Simulation summary

compound	space group	theory	absolute value of the nuclear quadrupole coupling constant of magnesium [MHz]	highest Mg NQR frequency [MHz]	indium electric field gradient (V_zz) [×10²¹ V/m²]	η_Q(In)	absolute value of the nuclear quadrupole coupling constant of indium [MHz]	highest In NQR frequency [MHz]
CsMgInF6	Imma	r²SCAN	7.44	2.23	7.33	0.71	137	21.9